DFT results

[r2SCAN] Mg4Pd3Au2 (C2/m): lightness (L*) = 83, CIELAB red-green coordinate a* = 5, colour coordinate b* = 9, chroma C* = 11
[r2SCAN] NaHf2(AsO4)3 (R-3c): electron eff. mass (ab plane) = 0.51 m_0, electron mass parallel to the c-axis = 0.69 m_0